Calculated properties

## Ga<sub>6</sub>As<sub>5</sub>Sb (Cm)
r2SCAN results
m<sub>h</sub>* (harmonic average over directions): 0.114 mₑ

## PbVO<sub>3</sub> (P2<sub>1</sub>/m)
r2SCAN+U results
total magnetic moment per atom: 0.00 μB per atom

## WAlGe (I4mm)
r2SCAN results
Fermi-level DOS projected onto W 5d orbitals (per eV per W atom): 0.97
Fermi-level DOS projected onto Al 3p orbitals (per eV per Al atom): 0.17
Fermi-level DOS projected onto Ge 4s orbitals (per eV per Ge atom): 0.024
Fermi-level DOS projected onto Ge 4p orbitals (per eV per Ge atom): 0.12

## SnH<sub>3</sub>BrClF (Pnma)
r2SCAN+D3(BJ) results
remark: doubtful
electron effective mass: 2.92 mₑ